We ran r2SCAN with spin–orbit coupling on Hf2RuPdSb2 (I-42d) (remark: The undoped crystal's own electrons and holes change the coefficient by 10 μV/K or more up to 10¹⁸ per cm³ at 900 K, and the second set's often at heavier doping and lower temperature too. Those values hang on the gap, and on giving electrons and holes the same relaxation time. HSE06 gives these bands a gap of 1.12 eV) and found that its intrinsic electrical conductivity divided by the relaxation time at 600 K is 0.0014 ×10¹⁸ per Ω m s and its intrinsic electrical conductivity divided by the relaxation time at 900 K is 0.049 ×10¹⁸ per Ω m s.